Formula, Space group, Theory, Cell volume [Å³], Number of atoms in the cell
GaKO2, I-42d, LDA, 233.8, 16